Crystal & Space group & Method & Unit-cell volume [Å³] & Number of atoms in the cell & Volume per atom [Å³] \\
\hline
K2WO2F4 & C2/m, #12 & r2SCAN+D3(BJ)-ATM & 267.2 & 18 & 14.85 \\